Crystal; Symmetry; Case; experiment; Functional; Remark; Result
rhombohedral Sr₂AsCl; R3̄m; -; -; r2SCANh; -; calculated smallest direct gap 2.210 eV
Mn4FeO8; C2/m; -; -; r2SCAN+U; -; "nearest neighbours (Mn–O) 1.91 Å; nearest neighbours (Fe–O) 2.00 Å"
monoclinic Ba₃Sc₂Bi₄; C2/m; -; -; HSE06; -; "calculated least direct gap 0.90 eV; calculated band gap with spin-orbit coupling 0.42 eV; calculated least direct gap with spin-orbit coupling 0.78 eV"
tetragonal SmSF; P4/nmm; -; density = 6.49 g/cm³ (tetragonal PbFCl type, X-ray density); r2SCAN; 4f levels left out; "energy above hull 0.0 meV/atom; density 6.47 g/cm³"
monoclinic Cd₆S₂Se₃Te; Cm; +1.6% isotropic strain within the (001) plane; -; r2SCAN; -; "energy relative to the unstrained cell 2.656 meV/atom; mean in-plane stress, positive in tension 0.919 GPa"
monoclinic KYbSiS₄; P2₁; -; -; HSE06; -; "electronic permittivity 4.17; refractive index 2.04; birefringence 0.268; reflectance below the gap 0.117; electronic polarisability 21.2 Å³ per formula unit"
tetragonal MnFeCo₂(101) surface; P4/mmm; outermost layer half a layer of Fe, subsurface Co; -; r2SCAN; -; tensile surface stress averaged over directions 1.1 N/m
hexagonal SrCuAs; P6̄m2; -; -; r2SCAN; -; formation energy -0.92 eV/atom
cubic Ra₂SmBiO₆; Fm3̄m; -; -; r2SCAN; -; formation energy -2.57 eV/atom
tetragonal Rh₂AuIn₂; P4/mbm; -; -; r2SCAN; -; "colour CIELAB (L*) 78; colour CIELAB (a*) 0.00; colour CIELAB (b*) 12; colour CIELAB (C*) 12"
hexagonal Ti₄AgSiN₂; P6̄m2; -; -; HSE06; without LO-TO splitting; highest zone-center phonon frequency 605 cm-1
Sc2GaP; Cmcm; +1% biaxial strain in the (001) plane; -; LDA; -; "density of states within about 0.2 eV of the Fermi level 0.537 states/eV per atom; energy relative to the unstrained cell 2.115 meV/atom; mean in-plane stress, positive in tension 1.588 GPa"